Compound, Symmetry, Theory, Unit cell volume [Å³], Number of formula units Z, Volume per atom [Å³]
PtPd, I41/amd, EAM (force field), 117.8, 4, 14.72